Simulation summary

| Crystal | Space group | System | Theory | Electron effective mass m* [m0] |
|---|---|---|---|---|
| Ga2S3 | I41md | -1% uniaxial strain along [001] | mTASK | 0.68 |
| trigonal RbPbPmCl₆ | P3̄1c | - | r²SCAN+rVV10 | 8.10 |